According to MACE-MPA-0 (machine-learned potential), FeNiB2 in I-4m2 has a cell volume (16 atoms) of 124.4 Å³.
At the PBE level, ZrSnSi2O8 in I-4m2 shows a cell volume (24 atoms) of 267.4 Å³.
At the r2SCAN level, antifluorite Rb2O shows a cell volume of 308.0 Å³, a number of atoms in the cell of 12 and a volume per atom of 25.67 Å³.
According to LAK, NaCdCl3 in Pm-3m has a cell volume (5 atoms) of 142.3 Å³.
According to PBE+rVV10L, GaIn2 in I4/mmm has a cell volume of 143.8 Å³, a number of formula units Z of 2 and a volume per atom of 23.97 Å³.
At the PBEsol level, FeNiP in P-62m shows a cell volume of 94.97 Å³, a number of atoms in the cell of 9 and a volume per atom of 10.55 Å³.
According to PBEsol, Cs2OsZnC6N6 in Fm-3m has a cell volume (64 atoms) of 1180 Å³.
According to r2SCAN+D3(BJ), Ta2CdCl6 in C2/m has a cell volume of 417.2 Å³ and a number of atoms in the cell of 18.
At the r2SCAN+rVV10 level, Ga4GeBi2Te in I-42m shows a cell volume (Z = 2) of 460.6 Å³ and a volume per atom of 28.79 Å³.
At the SCAN+rVV10 level, SrBrI in P4/nmm shows a cell volume of 206.5 Å³ and a number of formula units Z of 2.
At the r2SCAN level, LaMgPdGe2 in I-4m2 shows a cell volume of 202.8 Å³ and a number of formula units Z of 2.
According to revPBE0, CdB2GeO6 in R-3 has a cell volume (hexagonal axes, Z = 3) of 296.3 Å³.